Compound	Space group	Case	Theory	Cleavage energy [J/m2]
3R-moly disulfide	No. 160	2D form, 2 layers	PET-OMAD-S+D3(BJ) (machine-learned potential)	0.92
2H-NbS2	P63/mmc	sheet, 2 layers	optB88-vdW	0.47
β-InSe	P63/mmc	sheet, 1 layer	r²SCAN+D3(BJ)	0.25
NbSe<sub>2</sub> (niobium(IV) selenide)	No. 194	2D form, 4 layers	optB88-vdW	0.44
In<sub>2</sub>SeS	No. 160	2D form, 2 layers	PBE+D3(BJ)	0.31
GeBiSbS<sub>4</sub>	No. 160	2D form, 2 layers	rev-vdW-DF2	0.32
NbOSe	No. 186	2D form, 1 layer	PBE+D3(BJ)	0.50
HfSSe	No. 156	2D form, 3 layers	PBE+D3(BJ)	0.44
ScNbSe2Te2	Pmn21	sheet, 1 layer	optB88-vdW	0.35
Ga<sub>4</sub>N<sub>3</sub>Cl<sub>3</sub>	No. 8	2D form, 1 layer	PBE+D3(BJ)	0.24
WSSe	No. 160	2D form, 3 layers	PBE+D3(BJ)	0.65
P-aurous bromide	-	2D form, 1 layer	PET-OMAD-S+D3(BJ) (machine-learned potential)	0.47
Sc<sub>2</sub>Sb<sub>2</sub>S<sub>3</sub>Te<sub>3</sub>	No. 8	2D form, 1 layer	PET-OMat-S+D3(BJ) (machine-learned potential)	0.36
alpha-tin(II) oxide	-	2D form, 3 layers	LDA	0.50
rhombohedral dibismuth tritelluride	-	2D form, 2 layers	r²SCAN+D3(BJ)	0.32
HfSn<sub>3</sub>S<sub>8</sub>	No. 164	2D form, 1 layer	r²SCAN+D3(BJ)	0.29
ZrSSe	P-3m1	sheet, 4 layers	PBE+D3(BJ)	0.42
berndtite (stannic sulfide)	No. 164	2D form, 5 layers	PBE+D3(BJ)	0.33
Bi<sub>2</sub>OS<sub>2</sub>	No. 129	2D form, 2 layers	rev-vdW-DF2	0.60
MoAsBr	No. 160	2D form, 1 layer	PBE+D3(BJ)	0.73
MoSeTe	R3m	sheet, 4 layers	MACE-MPA-0+D3(BJ) (machine-learned potential)	0.62
TaSe2	P63/mmc	sheet, 4 layers	optB88-vdW	0.42
Ge<sub>2</sub>Al<sub>2</sub>S<sub>5</sub>	No. 164	2D form, 1 layer	vdW-DF-C09	0.43
TiSnS<sub>4</sub>	No. 10	2D form, 1 layer	vdW-DF-cx	0.42